Calculated properties

Task: estimate the r2SCAN with spin-orbit coupling in second variation result for CoFe5GeP2 (Pm).
Answer: orbital moment mL of the most magnetic atom calculated with r²SCAN 0.046 μB

Q: What does PET-OMAD-S+D3(BJ) (machine-learned potential) give for RbKBaSrCl6 (R3)?
A: The incompressibility is 22 GPa.

Q: What does PBEsol give for SnLiBr3 (P2_1/m)?
A: The ε(0) is 15.

Task: estimate the r2SCAN+rVV10 result for CaBaAsI (R3m).
Answer: ΔHf -1.7 eV atom⁻¹

Task: estimate the r2SCAN result for ZrSnGe2O7 (C2) (remark: has imaginary modes).
Answer: ε∞ 4.21, refractive index 2.05, n_max − n_min 0.106, sub-bandgap reflectance 0.119, high-frequency polarizability α∞ 18.6 Å³ per formula unit and maximum polar-mode LO frequency ωLO 912 cm-1

Q: What does r2SCAN + spin-orbit coupling give for electrons in ZrSe3 (P2_1/m) (remark: The undoped crystal's own electrons and holes change the coefficient by 10 μV/K or more up to 10¹⁸ per cm³ at 600 K and up to 10¹⁹ at 900 K, and the second set's often at heavier doping and lower temperature too. Those values hang on the gap, and on giving electrons and holes the same relaxation time. r2SCAN usually makes a gap too narrow. HSE06 gives these bands a gap of 0.93 eV)?
A: The maximum PF/τ at 600 K with a Seebeck coefficient of at least 100 μV/K in magnitude is 59 ×10¹⁰ W/(m K² s).

Q: What does r2SCAN+rVV10 give for C8H4N2S2 (P21/c)?
A: The 2p orbital population per C atom (occupied states) is 2.7, the C 2p-band center vs. VBM (occupied states) is -5.32 eV, the 1s orbital population per H atom (occupied states) is 0.7, the H 1s-band center vs. VBM (occupied states) is -6.81 eV, the 2p orbital population per N atom (occupied states) is 3.6 and the N 2p-band center vs. VBM (occupied states) is -3.89 eV.

Task: estimate the r2SCAN+rVV10 result for the monoclinic Nb2Se3 (10-1)/HfO2 (010) [Pbca] interface, fit 2 (remark: this method failed a lab check: work of separation).
Answer: work of separation per unit area 0.427 J m-2

Task: estimate the r2SCAN+rVV10 result for GaCs6As3 (P2_1/m).
Answer: ΔE_hull 0.0 meV/atom, atomisation energy per atom 2.31 eV atom⁻¹ and mass density 4.85 g cm⁻³

Q: What does r2SCAN+rVV10 give for Cs2ZnTe2 (Ibam)?
A: The electron density-of-states effective mass is 3.8 mₑ, the effective density of states in the conduction band at 300 K is 1.8e+20 per cm³, the energy separation between the two lowest conduction bands is 0.24 eV, the mh is 1.6 mₑ, the mdh* is 4.8 mₑ and the effective density of states at the valence band edge at 300 K is 2.6e+20 per cm³.

Task: estimate the r2SCAN+rVV10 with HSE06 band edges result for a hexagonal Ti3AlC2 (0001)/monoclinic Y2MoO6 (010) stack (remark: this method failed a lab check: a barrier's change between two metals on one substrate).
Answer: n-type SBH 0.334 eV and p-type SBH 3.00 eV

Q: What does HSE06 give for NbMo4Pt2Cu (P-4m2)?
A: The minimum optical phonon frequency ω_min at the Γ point (imaginary modes negative) is 81.67 cm-1.

Q: What does r2SCAN+rVV10 give for C4H4O5N (P-1)?
A: The ΔE_hull is 157 meV/atom, the atomisation energy per atom is 5.01 eV atom⁻¹ and the mass density is 1.90 g cm⁻³.

Task: estimate the HSE06 result for RuAg3I2F6 (C2/m).
Answer: theoretical minimum direct band gap 0.91 eV

Task: estimate the r2SCAN + spin-orbit coupling result for OsNa2O4 (P-62m).
Answer: SOC-induced valence-band spin splitting 47 meV, conduction-band spin splitting 35 meV and conduction-band spin-splitting coefficient α 0.10 eV Å

Q: What does r2SCAN give for Pt4NdGe12 (Im-3)?
A: The bare Drude plasma energy is 3.66 eV, the position of the lowest plasmon resonance is 17.26 eV, the solar energy absorption of an opaque layer is 39 %, the visible light transmission (VLT) through a 10 nm film is 26 % and the mean imaginary part of the interband dielectric function from 800 to 2500 nm is 50.

Q: What does r2SCAN give for ZrCr6Ge6 (Amm2)?
A: The minimum Cr–Cr interatomic distance is 2.50 Å, the NN Cr–Ge separation is 2.54 Å, the minimum Ge–Ge interatomic distance is 2.62 Å and the NN Zr–Ge separation is 2.83 Å.

Q: What does r2SCAN give for LiZr36 (P-3m1) (no spin)?
A: The mass density is 6.34 g cm⁻³, the atomisation energy per atom is 5.50 eV atom⁻¹ and the density of states at the Fermi level is 0.948 per eV per atom.

Q: What does r2SCAN give for MnAu4Zn5 (P4/mmm)?
A: The average Bader charge of Mn is 0.56 e, the average Bader charge of Au is -0.67 e and the average Bader charge of Zn is 0.43 e.

Task: estimate the r2SCAN result for WY2Ba3O9 (P-3m1) (remark: has imaginary modes).
Answer: ε∞ 4.28, refractive index 2.07, n_max − n_min 0.005, sub-bandgap reflectance 0.121, high-frequency polarizability α∞ 29.1 Å³ per formula unit and maximum polar-mode LO frequency ωLO 764 cm-1

Task: estimate the r2SCAN result for NpPb2AgO8 (C2/m).
Answer: ΔHf -1.5 eV atom⁻¹

Task: estimate the r2SCAN result for AlMnRh2 (P4/mmm).
Answer: abs. cross section per particle volume (small sphere in water, 400–700 nm) 15 μm²/μm³ and abs. cross section per particle volume (small sphere in water, 700–1350 nm) 5.8 μm²/μm³

Q: What does HSE06 give for Bi3SbSe3 (P2_1/m) (remark: without spin-orbit coupling)?
A: The theoretical E_gap is 0.7 eV.

Task: estimate the r2SCAN result for a (101)-oriented surface of RhTiGe (Pnma).
Answer: E_surf 1.8 J m-2

Q: What does HSE06 with r2SCAN's spin-orbit shift give for a PtTeS/arsenene heterobilayer?
A: The theoretical Eg(arsenene) is 2.117 eV and the theoretical Eg(PtTeS) is 1.230 eV.

Q: What does r2SCAN give for CrMo14W (P4/mmm)?
A: The incompressibility is 261 GPa.

Q: What does r2SCAN give for Pd2NiMg4 (R-3m)?
A: The free-carrier plasma frequency is 5.47 eV, the rms band velocity at the Fermi level is 6.68 ×10⁵ m/s, the electrical resistivity times electron MFP is 11.7 ×10⁻¹⁶ Ω m², the minimum plasma frequency is 5.36 eV, the maximum plasma energy ħω_p is 5.52 eV and the product of bulk resistivity and mean free path (ρ0λ) along the optimal axis is 11.4 ×10⁻¹⁶ Ω m².

Task: estimate the r2SCAN result for Pd3K2As (R-3m).
Answer: atomic volume 20 Å³/atom

Task: estimate the r2SCAN with HSE06's opening result for amorphous SiO2/largely crystalline HfO2 with an oxide layer of Al, at 10.9×10¹⁴ cations/cm² (remark: a learned potential made the glass; this method failed its lab check).
Answer: theoretical slab bandgap 4.836 eV

Q: What does LAK give for defect chalcopyrite In2HgTe4 (I-4)?
A: The lattice parameter along the a axis is 6.495 Å and the cell length c is 12.839 Å.
In experiments on it, a = 6.186, c = 12.37 Å (defect chalcopyrite (uncertain), 298 K).

Q: What does r2SCAN+rVV10 give for BiMnBaF (P4/nmm) (at 300 kelvin)?
A: The cubic anharmonic force as a percentage of the harmonic force at classical thermal displacements is 22, the four-phonon share of heat-carrying phonon scattering in per cent is 8 and the tunnelling contribution as a percentage of thermal conductivity is 2.

Task: estimate the r2SCAN result for Zr4Co2In3Sn2 (P2/m).
Answer: 5p orbital population per In atom (occupied states) 2.2, occupied In 5p band center relative to the Fermi level -3.12 eV, 5s orbital population per Sn atom (occupied states) 1.3, occupied Sn 5s band center relative to the Fermi level -8.06 eV, 5p orbital population per Sn atom (occupied states) 2.8 and occupied Sn 5p band center relative to the Fermi level -3.36 eV